Computed values

| compound | symmetry | theory | result |
|---|---|---|---|
| MnC12N4H8Se2Cl2 | P-1 | r2SCAN + spin-orbit coupling | MCA constant 0.057 MJ/m³; magnetic anisotropy ΔE 0.12 meV per magnetic atom |
| vanadium ruthenium arsenide (VRuAs) | P-62m | r2SCAN + spin-orbit coupling | MCA constant 0.28 MJ/m³; magnetic anisotropy ΔE 0.077 meV per magnetic atom |
| Mo-Cr compound Mo4Cr5 | I4/mmm | r2SCAN + spin-orbit coupling | MCA constant -0.27 MJ/m³; magnetic anisotropy ΔE -0.043 meV per magnetic atom |
| AgMnIn4S8 | R3m | r2SCAN + spin-orbit coupling | MCA constant 0.037 MJ/m³; magnetic anisotropy ΔE 0.071 meV per magnetic atom; spin-only saturation magnetization μ₀M_s 0.15 T |